{"formula": "MgCdSe2", "sg": "Pmmn", "xc": "GGA-PBEsol", "unit cell volume [Å³]": 170.9, "number of formula units Z": 2, "volume per atom [Å³]": 21.36}
{"formula": "BiSc(BO3)2", "sg": "R-3", "xc": "r²SCAN", "unit cell volume (hexagonal axes) [Å³]": 342.3, "number of atoms in the cell": 30}